Calculated properties

With r2SCAN+U, we obtain for SrMnSi4O10 [P4/ncc, tetragonal] an energy above hull of 27 meV/atom and a density of 3.11 g/cm³. With r2SCAN meta-GGA, we obtain for Li3Mg2TaO6 [C2/m] an energy above hull of 16 meV/atom, a cohesive energy of 5.54 eV/atom, a density of 5.11 g/cm³ and a formation energy with spin-orbit coupling of -2.781 eV/atom. With r2SCAN+rVV10, we obtain for AgPbPuSe3 [P21/m, monoclinic] an energy above hull of 45 meV/atom, a cohesive energy of 4.03 eV/atom, a density of 8.31 g/cm³ and a formation energy with spin-orbit coupling of -0.959 eV/atom. With r2SCAN meta-GGA, we obtain for TlEuMo2O8 [P4/nnc, tetragonal] an energy above hull of 0.0 meV/atom, a cohesive energy of 5.48 eV/atom, a density of 6.04 g/cm³ and a formation energy with spin-orbit coupling of -2.283 eV/atom. With r2SCAN meta-GGA, we obtain for Cs2K4Be2O5 [C2/m, monoclinic] an energy above hull of 0.0 meV/atom, a cohesive energy of 3.86 eV/atom and a density of 3.62 g/cm³. Calculations on NaNpWO4(SO4) [C2, monoclinic] with r2SCAN+U yield an energy above hull of 14 meV/atom and a density of 6.42 g/cm³. Calculations on LaNpF6 [Amm2, orthorhombic] with r2SCAN+U yield an energy above hull of 47 meV/atom and a density of 7.49 g/cm³. Calculations on Sb2Te5 [C2/m] with r2SCAN+rVV10 yield an energy above hull of 109 meV/atom, a cohesive energy of 2.57 eV/atom, a density of 5.34 g/cm³ and a formation energy with spin-orbit coupling of 0.023 eV/atom. With r2SCAN meta-GGA, we obtain for RbLa2NbO6 [C2/m, monoclinic] an energy above hull of 0.0 meV/atom, a cohesive energy of 6.48 eV/atom and a density of 5.66 g/cm³. With r2SCAN meta-GGA, we obtain for NaGaH3BP2O10 [C2/c, monoclinic] an energy above hull of 0.0 meV/atom, a cohesive energy of 5.00 eV/atom and a density of 3.19 g/cm³. Calculations on FeSnSbO6 [P42nm, tetragonal] with r2SCAN+U yield an energy above hull of 0.0 meV/atom, a density of 6.34 g/cm³ and a formation energy with spin-orbit coupling of -1.783 eV/atom. Calculations on Rb2(C6HO4Cl2)2(C6H2O4Cl2)·6H2O [P-1] with r2SCAN+rVV10 yield an energy above hull of 216 meV/atom, a cohesive energy of 4.73 eV/atom and a density of 2.22 g/cm³. With r2SCAN+rVV10, we obtain for CaMg2At6 [C2/m] an energy above hull of 10 meV/atom, a density of 6.31 g/cm³ and a formation energy with spin-orbit coupling of -1.015 eV/atom. Calculations on skutterudite Sn3Ir2S3 [R-3] with r2SCAN meta-GGA yield an energy above hull of 0.0 meV/atom, a cohesive energy of 4.67 eV/atom, a density of 8.28 g/cm³ and a formation energy with spin-orbit coupling of -0.547 eV/atom. In experiments on IrSn1.5S1.5 (alloy, skutterudite-type), the density is 8.42 g/cm³ (298 K, X-ray diffraction). Calculations on Li2MnNpO6 [P1, triclinic] with r2SCAN+U yield an energy above hull of 141 meV/atom and a density of 6.10 g/cm³. With r2SCAN+rVV10, we obtain for C9H12BrN3O4S [P-1, triclinic] an energy above hull of 321 meV/atom, a cohesive energy of 4.52 eV/atom and a density of 1.91 g/cm³.